{"formula": "Sr2MgPd4As3", "sg": "P-4m2", "xc": "r2SCAN meta-GGA", "λ at the reflectance dip [nm]": 420, "reflectivity at the dip wavelength [%]": 29}